Calculated properties

According to the study of a defect in HSE06 (with r2SCAN's lattice and size correction), the As_Zr defect in Sr6ZrO8 (Fm-3m) has an EA − E_VBM of the defect (HSE06) of 3.18 eV, a HSE06-calculated depth ΔE of the deepest defect level from the closer of Ec and Ev of 2.09 eV and a HSE06 arsenic donor ionization energy of 2.09 eV.